Computed values

La₂PtRhZn₄ (Amm2) by r2SCAN → elastic modulus c44 26.0 GPa, elastic modulus c55 32.6 GPa, elastic modulus c66 60.1 GPa
monoclinic Cu2GeS3 (Cc), interstitial Ge, in the growth that favours it most by r2SCAN with HSE06 band edges (remark: further charges may be stable) → energy of formation for net charge 0 with the electron chemical potential at the VBM 3.15 eV